{"formula": "Cd2GeSiP4", "sg": "I-4, #82", "case": "Ge on the Cd site, 2a site, fractional coordinates 0, 0, 0, growth limit where the defect forms most readily", "xc": "r2SCAN with HSE06 band edges", "formation energy with the Fermi level at midgap [eV]": 1.27}
{"formula": "Pt6Zn8Ga", "sg": "R-3, #148", "xc": "r²SCAN", "ρ × λ (worst axis) [×10⁻¹⁶ Ω m²]": 12.8}
{"formula": "Hf2NbO6", "sg": "P21/c", "xc": "r²SCAN", "mass per unit volume [g/cm3]": 8.16, "energy relative to competing phases [meV atom⁻¹]": 69, "energy of cohesion [eV per atom]": 7.42}
{"formula": "Ag2Au3Al2", "sg": "C2/m", "xc": "r²SCAN", "volume-normalized absorption cross section of a small nanosphere in water (400–700 nm) [μm²/μm³]": 15, "volume-normalized absorption cross section of a small nanosphere in water (700–1350 nm) [μm²/μm³]": 4.6}
{"formula": "Ca6Pd5Ag", "sg": "Cmmm, #65", "case": "neutral Ca vacancy (next to 2 Ag, 6 Ca and 6 Pd), 36-atom supercell", "xc": "PBEsol", "mean density of states in a window of roughly ±0.4 eV centred on E_F [states/eV per atom]": 0.380}
{"formula": "strontium magnesium fluoride (SrMgF4)", "sg": "Cmcm, #63", "case": "(010)-oriented surface, top layer 2 F, then Sr", "xc": "r²SCAN", "Δz of surface F (positive away from the slab center) [Å]": -0.13}
{"formula": "uranium(V,VI) oxide (U3O8)", "sg": "P-31m, #162", "case": "applied [1-100]–[11-20] shear of +1.8%", "xc": "HSE06", "maximum atom-resolved spin moment [μ_B]": 0.884}
{"formula": "Ru(NH3)2(NO)Cl3", "sg": "P21/c, #14", "xc": "r2SCAN+rVV10", "energy above the convex hull [meV atom⁻¹]": 63, "energy of cohesion [eV per atom]": 3.64, "mass per unit volume [g/cm3]": 2.55}
{"formula": "InIr4Se8", "sg": "F-43m, #216", "xc": "r²SCAN", "interband part of Im ε(ω) at a photon energy of 0.5 eV": 9.0, "interband part of Im ε(ω) at a photon energy of 0.75 eV": 5.1, "interband part of Im ε(ω) at a photon energy of 1 eV": 3.1, "interband part of Im ε(ω) at a photon energy of 1.25 eV": 5.4, "interband part of Im ε(ω) at a photon energy of 1.5 eV": 8.0, "interband part of Im ε(ω) at a photon energy of 2 eV": 10}
{"formula": "In2Ga2AsP3", "sg": "Pmm2, #25", "xc": "PBEsol0", "volume per atom [Å^3/atom]": 22.9}
{"formula": "HgBrF2", "sg": "P-3m1, #164", "xc": "r²SCAN", "mass per unit volume [g/cm3]": 6.58, "energy of cohesion [eV per atom]": 2.03, "Fermi-level density of states [per eV per atom]": 0.23}
{"formula": "Y2OS2", "sg": "P21/c, #14", "case": "holes in the valence band", "xc": "HSE06+SOC", "absolute Seebeck coefficient S(T = 600 K) at doping level N = 1e+18 cm⁻³ [uV/K]": 655, "absolute Seebeck coefficient S(T = 600 K) at doping level N = 1e+19 cm⁻³ [uV/K]": 457, "absolute Seebeck coefficient S(T = 600 K) at doping level N = 1e+20 cm⁻³ [uV/K]": 267, "absolute Seebeck coefficient S(T = 600 K) at doping level N = 1e+21 cm⁻³ [uV/K]": 115}
{"formula": "Ni0.625Co0.375O", "sg": "Fm-3m", "case": "random alloy", "xc": "HSE06", "calculated energy gap [eV]": 3.80}
{"formula": "sodium monophosphide (NaP)", "sg": "P212121, #19", "xc": "r2SCAN shifted to the HSE06 gap", "long-wavelength index of refraction": 2.67, "electronic contribution to the dielectric constant": 7.14, "refractive index at 589 nm": 3.17, "optical anisotropy Δn in the long-wavelength limit": 0.410, "birefringence Δn at 589 nm": 0.558, "direct-transition absorption onset at α = 1 × 10⁴ cm⁻¹ [eV]": 1.60}
{"formula": "SnGeSi2O8", "sg": "P2/m, #10", "xc": "LDA", "volume per atom [Å^3/atom]": 9.1}
{"formula": "a-Si36.36O45.45N18.18", "case": "O on the N site", "xc": "HSE06", "remark": "this method missed its lab check in oxides; a learned potential made the glass; HSE06 spreads holes too much in silica", "σ[ε_vert(0→+1) − E_VBM] over sites [eV]": 0.50}